* tetragonal Y5SiS4 (I4/m): r²SCAN states at the Fermi level 0.34 per eV per atom